Simulation summary

With TM, we obtain for 1T-TaS2 (P-3m1) (+1.2% biaxial strain in the (0001) plane) a density of states N(E) averaged over approximately E$_{F}$ ± 0.2 eV of 0.562 states/eV per atom and a mean magnitude of the group velocity on the Fermi surface of 4.884 10⁵ m/s. Calculations on Pb2GeSn (R-3m) with PBEsol yield a density of states N(E) averaged over approximately E$_{F}$ ± 0.2 eV of 0.210 states/eV per atom, a Voigt–Reuss–Hill shear modulus of 15.46 GPa, a Hill-averaged Young's modulus of 40.72 GPa, an elastic tensor component C$_{11}$ of 60.22 GPa, an elastic tensor component C$_{12}$ of 25.28 GPa and an elastic tensor component C$_{13}$ of 24.68 GPa. With MS-B86bl, we obtain for BeAg2SnTe4 (I-42m) ([100]–[001] shear strain: +1.5%) a density of states N(E) averaged over approximately E$_{F}$ ± 0.2 eV of 0.143 states/eV per atom. With LDA, we obtain for LaPtAuZn$_{2}$ (P4/nmm) a density of states N(E) averaged over approximately E$_{F}$ ± 0.2 eV of 0.556 states/eV per atom. With PBEsol, we obtain for a (11-20)-oriented YSc$_{2}$N surface (R-3m) (8.1 Å thick film) a density of states N(E) averaged over approximately E$_{F}$ ± 0.2 eV of 1.042 states/eV per atom. With OFR2, we obtain for Li$_{7}$Cu (Cmmm) (+4.5% [010]/[100] shear strain) a density of states N(E) averaged over approximately E$_{F}$ ± 0.2 eV of 0.378 states/eV per atom. With r²SCAN, we obtain for the (10-10) surface of Hf6PtTe2 (P-62m) (19.8 Å film) a density of states N(E) averaged over approximately E$_{F}$ ± 0.2 eV of 0.694 states/eV per atom. With r2SCAN+rVV10, we obtain for Sn$_{3}$TeS$_{3}$Se$_{2}$ (P3m1) a density of states N(E) averaged over approximately E$_{F}$ ± 0.2 eV of 0.139 states/eV per atom. Calculations on In2GaNSb2 (P3m1) (+3% biaxial strain in the (11-20) plane, other dimensions held) with LDA yield a density of states N(E) averaged over approximately E$_{F}$ ± 0.2 eV of 0.236 states/eV per atom, a strain energy of 18.51 meV per atom and an average in-plane stress (tensile positive) of 3.621 GPa. Calculations on Ru4C2SSe (P-6m2) with r²SCAN yield a density of states N(E) averaged over approximately E$_{F}$ ± 0.2 eV of 0.591 states/eV per atom. With r2SCAN+D4, we obtain for In3SbP2As2 (Amm2) (on the lattice of In3GaP2As2) a density of states N(E) averaged over approximately E$_{F}$ ± 0.2 eV of 0.234 states/eV per atom. Calculations on Ta2Al3 (Cmcm) (at 20 GPa) with LDA yield a density of states N(E) averaged over approximately E$_{F}$ ± 0.2 eV of 0.532 states/eV per atom. With PBEsol+SOC, we obtain for NbMo3Ru4 (P-6m2) a density of states N(E) averaged over approximately E$_{F}$ ± 0.2 eV of 0.962 states/eV per atom. Calculations on Hf$_{3}$ZnO (Cmcm) with PBEsol yield a density of states N(E) averaged over approximately E$_{F}$ ± 0.2 eV of 0.595 states/eV per atom. Calculations on BiK2RbCs3As (P3m1) with vdW-DF2 yield a density of states N(E) averaged over approximately E$_{F}$ ± 0.2 eV of 0.776 states/eV per atom. With LDA, we obtain for Pd4Ag5 (C2/m) a density of states N(E) averaged over approximately E$_{F}$ ± 0.2 eV of 0.354 states/eV per atom. Calculations on Ni$_{4}$AuGa$_{3}$ (P4/mmm) with OFR2 yield a density of states N(E) averaged over approximately E$_{F}$ ± 0.2 eV of 0.573 states/eV per atom. Calculations on gray As (R-3m) (+4.5% uniaxial strain along [11-20], other dimensions held) with LDA (remark: doubtful: the k-mesh, or the interpolation on it, may be too coarse) yield a density of states N(E) averaged over approximately E$_{F}$ ± 0.2 eV of 0.076 states/eV per atom. With OFR2, we obtain for Zr$_{2}$S$_{2}$SeTe (P3m1) (+1.5% biaxial strain parallel to (0001), zero out-of-plane strain) a density of states N(E) averaged over approximately E$_{F}$ ± 0.2 eV of 0.247 states/eV per atom. Calculations on Sc$_{5}$Au$_{3}$ (P4/mmm) with PBEsol yield a density of states N(E) averaged over approximately E$_{F}$ ± 0.2 eV of 1.439 states/eV per atom, a Voigt–Reuss–Hill shear modulus of 33.11 GPa, a Hill-averaged Young's modulus of 87.73 GPa, an elastic tensor component C$_{11}$ of 123.1 GPa, an elastic tensor component C$_{12}$ of 70.49 GPa and an elastic tensor component C$_{13}$ of 71.16 GPa. With optB86b-vdW, we obtain for Mg$_{6}$Ni$_{2}$Ag (P-3m1) (in the Mg$_{6}$Ir$_{2}$Ag lattice) a density of states N(E) averaged over approximately E$_{F}$ ± 0.2 eV of 0.455 states/eV per atom. Calculations on 3R-NbS$_{2}$ (+2.25% [11-20]/[1-100] shear strain) with HSE06+D3(BJ) yield a density of states N(E) averaged over approximately E$_{F}$ ± 0.2 eV of 0.697 states/eV per atom, a mean magnitude of the group velocity on the Fermi surface of 2.998 10⁵ m/s, a strain energy of 1.942 meV per atom and a shear stress of 1.565 GPa. With WC, we obtain for MgYAu$_{2}$ (Amm2) a density of states N(E) averaged over approximately E$_{F}$ ± 0.2 eV of 0.521 states/eV per atom and a mean magnitude of the group velocity on the Fermi surface of 4.849 10⁵ m/s. With N12, we obtain for Zr$_{2}$Pd$_{3}$Si (R-3m) a density of states N(E) averaged over approximately E$_{F}$ ± 0.2 eV of 1.441 states/eV per atom.